Computed values

DFT-r2SCAN gives Si0.5Ge0.5 on (111) Si with C substitution for either Ge or Si at the interface (1.95×10¹⁴ atoms/cm²) (remark: the alloy is an ordered stand-in) a ΔE vs. main interface site (Si site, Si interior) of 0.08 eV, an E(Si site, 6th atomic layer of Si) − E(main interface site) of 0.08 eV, a ΔE (substituting for Si in Si atomic layer 3, relative to the main interface site) of 0.05 eV, an energy difference ΔE (substitutional site in the 2nd Si atomic plane minus main interfacial site) of 0.01 eV, a site energy w.r.t. the main interface site (substitutional, 1st Si atomic layer) of 0.12 eV and a ΔE vs. main interface site (Ge site, Si0.5Ge0.5 atomic layer 1) of 0.02 eV. r2SCAN+U predicts that Sr2CoMoO6 (space group P21/c) has a theoretical electronic band gap of 1.95 eV. DFT-r2SCAN gives BaCu4O4 (space group P4/nbm) a T_MFA of 399 K, a Curie–Weiss temperature of 385 K and a magnon bandwidth of 794 meV. HSE06 + SOC gives p-type transport in CdBeS2 (space group P-4m2) a highest power factor normalised by the relaxation time at 300 K of 9.9 ×10¹⁰ W/(m K² s), a highest power factor normalised by the relaxation time at 600 K of 27 ×10¹⁰ W/(m K² s) and a highest power factor normalised by the relaxation time at 900 K of 51 ×10¹⁰ W/(m K² s).